Crystal & Space group & Method & Result \\
\hline
FeAl(BO3)2 & R-3 & r2SCAN+U & rms vibrational amplitude of oxygen in the c direction at 298 K 0.072 Å; r.m.s. amplitude of thermal vibration of O transverse to the c-axis at T = 298 K 0.059 Å \\
Y2BiIrO8 & Cmmm & r²SCAN & rms displacement u_rms of Ir along [100] at T = 298 K 0.057 Å; RMS atomic displacement (Ir, b axis, 298 K) 0.056 Å; rms vibrational amplitude of iridium in the c direction at 298 K 0.049 Å; rms displacement u_rms of O along [100] at T = 298 K 0.089 Å; RMS atomic displacement (O, b axis, 298 K) 0.100 Å; rms vibrational amplitude of oxygen in the c direction at 298 K 0.077 Å \\
Ag2TeCl6 & R-3 & r2SCAN+rVV10 & rms vibrational amplitude of silver in the c direction at 298 K 0.348 Å; r.m.s. amplitude of thermal vibration of Ag transverse to the c-axis at T = 298 K 0.196 Å; rms vibrational amplitude of tellurium in the c direction at 298 K 0.155 Å; r.m.s. amplitude of thermal vibration of Te transverse to the c-axis at T = 298 K 0.165 Å; rms vibrational amplitude of chlorine in the c direction at 298 K 0.180 Å; r.m.s. amplitude of thermal vibration of Cl transverse to the c-axis at T = 298 K 0.203 Å \\
NaMnAs & P4/nmm & r²SCAN & rms vibrational amplitude of sodium in the c direction at 298 K 0.122 Å; r.m.s. amplitude of thermal vibration of Na transverse to the c-axis at T = 298 K 0.142 Å; rms vibrational amplitude of manganese in the c direction at 298 K 0.102 Å; r.m.s. amplitude of thermal vibration of Mn transverse to the c-axis at T = 298 K 0.091 Å; rms vibrational amplitude of arsenic in the c direction at 298 K 0.095 Å; r.m.s. amplitude of thermal vibration of As transverse to the c-axis at T = 298 K 0.092 Å \\
GdInO3 & P63cm & r²SCAN & rms vibrational amplitude of gadolinium in the c direction at 298 K 0.070 Å; r.m.s. amplitude of thermal vibration of Gd transverse to the c-axis at T = 298 K 0.063 Å; rms vibrational amplitude of indium in the c direction at 298 K 0.059 Å; r.m.s. amplitude of thermal vibration of In transverse to the c-axis at T = 298 K 0.069 Å; rms vibrational amplitude of oxygen in the c direction at 298 K 0.076 Å; r.m.s. amplitude of thermal vibration of O transverse to the c-axis at T = 298 K 0.079 Å \\
Nd3MnGaS7 & P63 & r²SCAN & rms vibrational amplitude of neodymium in the c direction at 298 K 0.097 Å; r.m.s. amplitude of thermal vibration of Nd transverse to the c-axis at T = 298 K 0.089 Å; rms vibrational amplitude of manganese in the c direction at 298 K 0.098 Å; r.m.s. amplitude of thermal vibration of Mn transverse to the c-axis at T = 298 K 0.103 Å; rms vibrational amplitude of gallium in the c direction at 298 K 0.080 Å; r.m.s. amplitude of thermal vibration of Ga transverse to the c-axis at T = 298 K 0.096 Å \\
La2Al2GeS8 & Cmc21 & r²SCAN & rms displacement u_rms of Ge along [100] at T = 298 K 0.083 Å; RMS atomic displacement (Ge, b axis, 298 K) 0.086 Å; rms vibrational amplitude of germanium in the c direction at 298 K 0.104 Å; rms displacement u_rms of S along [100] at T = 298 K 0.095 Å; RMS atomic displacement (S, b axis, 298 K) 0.102 Å; rms vibrational amplitude of sulfur in the c direction at 298 K 0.111 Å \\
CsMgH3 & R-3m & r²SCAN & rms vibrational amplitude of cesium in the c direction at 298 K 0.140 Å; r.m.s. amplitude of thermal vibration of Cs transverse to the c-axis at T = 298 K 0.122 Å; rms vibrational amplitude of magnesium in the c direction at 298 K 0.097 Å; r.m.s. amplitude of thermal vibration of Mg transverse to the c-axis at T = 298 K 0.116 Å; rms vibrational amplitude of hydrogen in the c direction at 298 K 0.164 Å; r.m.s. amplitude of thermal vibration of H transverse to the c-axis at T = 298 K 0.171 Å \\